Simulation summary

Crystal	Symmetry	Method	Result
Ba₄HgSnS₆	P3̄m1	PET-OMat-S (machine-learned potential)	conventional cell volume 360.0 Å³; number of atoms in the cell 12
Fe₃Co	P4/mmm	EAM (force field)	volume of the unit cell 46.15 Å³; number of atoms in the cell 4; volume per atom 11.54 Å³
rock salt strontium monotelluride	-	r²SCAN	cell volume V (Z = 4) 302.4 Å³
NdBi2O4Cl	P4/mmm	r²SCAN+rVV10	unit-cell volume 137.4 Å³; number of atoms in the cell 8
WPd₉Au₂	I4/mmm	r²SCAN	unit-cell volume (48 atoms) 738.9 Å³
CuBiS₂	I4̄2d	r²SCAN	unit-cell volume 387.1 Å³; number of atoms in the cell 16
AuNi₂InSn₄	P3̄m1	r²SCAN	unit cell volume 165.4 Å³; number of formula units Z 1
Ga2AlPAs2	P3m1	PET-OMat-S (machine-learned potential)	volume of the conventional unit cell 136.3 Å³; number of formula units Z 1; volume per atom 22.72 Å³
CdAlAsS	R3m	r²SCAN	cell volume (hexagonal axes) 286.2 Å³; number of atoms in the cell 12
Na₄SrAs₂	R3̄m	PBEsol	volume of the conventional unit cell (hexagonal axes, Z = 3) 528.2 Å³
Nb₃WO₈	C2/m	PBEsol	unit cell volume (Z = 2) 275.6 Å³; volume per atom 11.48 Å³
NaSnP	P6₃mc	r²SCAN+rVV10	unit-cell volume 150.9 Å³; number of formula units Z 2
BeGaAlSe₄	I4̄	WC	unit cell volume 308.7 Å³; number of atoms in the cell 14
H₂CuSiO₄	Pm	MACE-MPA-0 (machine-learned potential)	cell volume 63.64 Å³; number of formula units Z 1; volume per atom 7.955 Å³
NdBi₃O₄Cl₄	Pmm2	HSE06	unit cell volume 235.1 Å³; number of formula units Z 1
BaSrHf₂O₆	Fm3̄m	PBEsol	unit-cell volume 565.4 Å³; number of formula units Z 4